Calculated properties

Sr3Ga2N4 [Pnna], at 300 K by r2SCAN -> a-axis lattice thermal conductivity of a single 100 nm grain 1.9 W/mK, lattice thermal conductivity along the b axis within a single 100 nm grain 2.6 W/mK, intragrain lattice thermal conductivity along c for a grain size of 100 nm 1.6 W/mK
Cd4Te2SeS [I-42m], 300 K by r²SCAN+rVV10 -> a-axis lattice thermal conductivity of a single 100 nm grain 1.8 W/mK, lattice thermal conductivity along the b axis within a single 100 nm grain 1.8 W/mK, intragrain lattice thermal conductivity along c for a grain size of 100 nm 1.4 W/mK
ErAsSe [Pnma], 600 K by r2SCAN (remark: metallic, and in good metals electrons carry most of the heat; the lattice part leaves out scattering by electrons, so may be too high) -> a-axis lattice thermal conductivity of a single 100 nm grain 1.0 W/mK, lattice thermal conductivity along the b axis within a single 100 nm grain 3.2 W/mK, intragrain lattice thermal conductivity along c for a grain size of 100 nm 2.8 W/mK
CoIrAsO6 [P-31c], 600 K by r²SCAN+U -> a-axis lattice thermal conductivity of a single 100 nm grain 4.0 W/mK, lattice thermal conductivity along the b axis within a single 100 nm grain 4.0 W/mK, intragrain lattice thermal conductivity along c for a grain size of 100 nm 2.4 W/mK